Calculated properties

1. CuInTe2(110) [I-42d]/CuGaTe2(110) [I-42d] junction: hybrid DFT (HSE06) (remark: this method missed its lab check) barrier height for electrons going from CuGaTe2 to CuInTe2 -0.40 eV
2. In2TeO6 (No. 136), temperature: 300, mass of: In, mass: 70.0: Boltzmann equation in PET-MAD, on a structure that the potential relaxed and DFT didn't, with In's mass set to 70 relative coherence contribution to the lattice thermal conductivity at 300 K (BTE, machine-learned potential, mass of one element modified) 2.34 %, proportion of heat-carrying phonon scattering due to 4-phonon interactions at 300 K (Peierls-Boltzmann equation, machine-learning force field, one element assigned a different mass) 9.2 %, phonon MFP at 50% κL accumulation at 300 K from the MLIP-based BTE with the atomic mass of one element modified 67.1 nm, κ_lat(300 K) along the a axis from the BTE with MLIP force constants and mass substitution on one element 18.80 W/mK, b-axis lattice thermal conductivity κ_lat at 300 K with mass substitution on one element (machine-learned interatomic potential, phonon BTE) 18.80 W/mK, κ_lat,c (300 K, BTE, ML potential, mass substitution on one element) 17.93 W/mK
3. Ca3InP3 (No. 62), indium antisite on the phosphorus site, growth environment most conducive to this defect, lattice site 4c (0.05, 0.25, 0.37): r2SCAN with HSE06 band edges ΔHf (EF = E_VBM + Eg/2) 1.91 eV
4. Hf3Mn2In (No. 123): DFT (r2SCAN) ⟨ε2^inter⟩ (800–2500 nm) 23
5. AlGaN2(100) [Pmc21] [wurtzite (11-20)]/RbO(011) [Immm] junction: r2SCAN+rVV10 with HSE06 band edges barrier height for holes going from AlGaN2 to RbO -2.01 eV, barrier height for electrons going from RbO to AlGaN2 -1.12 eV
6. CsKMo3O10 (P-1), (001) surface, ending in O over Cs, from the bulk band edges: DFT (r2SCAN) surface ionization energy 6.84 eV
7. Ru2Be3 (No. 127): DFT (r2SCAN) V/N 9.9 Å³/atom
8. HfMnCo2Ir2Al2 (No. 115): DFT (r2SCAN) d ln M/d ln V 0.80, modulus of hydrostatic compression 200 GPa